CsKCuAs (No. 11); r2SCAN+rVV10; formation energy relative to the convex hull: 0.0 meV per atom; atomisation energy per atom: 2.67 eV/atom; calculated density: 4.29 g/cm³
KCu2OsBr8 (No. 2); r2SCAN+rVV10; formation energy relative to the convex hull: 58 meV per atom; atomisation energy per atom: 3.04 eV/atom; calculated density: 4.74 g/cm³; formation energy per atom including spin-orbit coupling: -0.567 eV/atom
SbOBr (No. 12); r2SCAN+rVV10; formation energy relative to the convex hull: 7 meV per atom; atomisation energy per atom: 3.50 eV/atom; calculated density: 5.10 g/cm³; formation energy per atom including spin-orbit coupling: -1.114 eV/atom
Ga2Si2O7 (No. 14); r²SCAN; formation energy relative to the convex hull: 32 meV per atom; atomisation energy per atom: 5.74 eV/atom; calculated density: 4.24 g/cm³
RbYGeS4 (No. 11); r2SCAN+rVV10; formation energy relative to the convex hull: 0.0 meV per atom; atomisation energy per atom: 4.55 eV/atom; calculated density: 3.46 g/cm³
Ba3SrF8 (I4/mmm); r²SCAN; formation energy relative to the convex hull: 10 meV per atom; atomisation energy per atom: 5.43 eV/atom; calculated density: 4.78 g/cm³
K3U2VTe6 (No. 12); r2SCAN+rVV10; formation energy relative to the convex hull: 11 meV per atom; atomisation energy per atom: 4.02 eV/atom; calculated density: 5.69 g/cm³; formation energy per atom including spin-orbit coupling: -1.109 eV/atom
Yb2ScTaO6 (No. 14); r²SCAN; formation energy relative to the convex hull: 13 meV per atom; atomisation energy per atom: 6.79 eV/atom; calculated density: 9.11 g/cm³; formation energy per atom including spin-orbit coupling: -3.476 eV/atom
CsCdAuSe2 (Cmme); r2SCAN+rVV10; formation energy relative to the convex hull: 0.0 meV per atom; atomisation energy per atom: 3.11 eV/atom; calculated density: 6.62 g/cm³; formation energy per atom including spin-orbit coupling: -0.832 eV/atom
YScSe3 (R3c); r2SCAN+rVV10; formation energy relative to the convex hull: 46 meV per atom; atomisation energy per atom: 5.37 eV/atom; calculated density: 4.72 g/cm³
Rb2KPuBr6 (No. 14); r2SCAN+U; formation energy relative to the convex hull: 11 meV per atom; calculated density: 3.96 g/cm³
CaI2·8H2O (No. 2); r2SCAN+rVV10; formation energy relative to the convex hull: 0.0 meV per atom; atomisation energy per atom: 3.60 eV/atom; calculated density: 2.43 g/cm³; formation energy per atom including spin-orbit coupling: -1.180 eV/atom [experiment: CaI2(H2O)8 (phase not stated): formation enthalpy -700.2 kcal/mol, or -1.125 eV/atom (298 K)]
WF5 (C2/c); r2SCAN+U+rVV10; formation energy relative to the convex hull: 56 meV per atom; calculated density: 5.88 g/cm³
Y6AgGe2S14 (No. 1); r²SCAN; formation energy relative to the convex hull: 24 meV per atom; atomisation energy per atom: 5.00 eV/atom; calculated density: 4.20 g/cm³ [experiment: Ag0.5Y3GeS7 (alloy, hexagonal, P63): density 4.24 g/cm³ (calculated from X-ray cell, X-ray diffraction)]
InRhPuO6 (No. 163); r²SCAN; formation energy relative to the convex hull: 99 meV per atom; atomisation energy per atom: 5.05 eV/atom; calculated density: 8.30 g/cm³; formation energy per atom including spin-orbit coupling: -1.962 eV/atom
PmBr2F (No. 160); r2SCAN+rVV10 (remark: 4f levels left out); formation energy relative to the convex hull: 0.0 meV per atom; calculated density: 5.34 g/cm³